First-principles data

Formula & Space group & Functional & Result \\
\hline
orthorhombic NaBaFe4As4 & Cmmm, orthorhombic & r²SCAN & As 4p PDOS per atom integrated over occupied states 4.3; occupied As 4p band center relative to the Fermi level -3.41 eV \\
Y2ScAg & Imm2 & r²SCAN & Y 4d PDOS per atom integrated over occupied states 2.2; occupied Y 4d band center relative to the Fermi level -1.12 eV; Sc 3d PDOS per atom integrated over occupied states 1.8; occupied Sc 3d band center relative to the Fermi level -0.86 eV; Ag 4d PDOS per atom integrated over occupied states 9.7 \\
tetragonal Y2AgAu3Zn4 & P-4m2, tetragonal & r²SCAN & Y 4d PDOS per atom integrated over occupied states 2.3; occupied Y 4d band center relative to the Fermi level -2.42 eV; Ag 4d PDOS per atom integrated over occupied states 9.8; occupied Ag 4d band center relative to the Fermi level -5.11 eV; Au 5d PDOS per atom integrated over occupied states 9.7; occupied Au 5d band center relative to the Fermi level -5.12 eV \\
triclinic C4H10N4O2 & P-1, triclinic & r2SCAN+rVV10 & C 2p PDOS per atom integrated over occupied states 2.3; centroid of the occupied C 2p PDOS (E_VBM = 0) -5.57 eV; H 1s PDOS per atom integrated over occupied states 0.6; centroid of the occupied H 1s PDOS (E_VBM = 0) -6.67 eV; O 2p PDOS per atom integrated over occupied states 4.8; centroid of the occupied O 2p PDOS (E_VBM = 0) -2.88 eV \\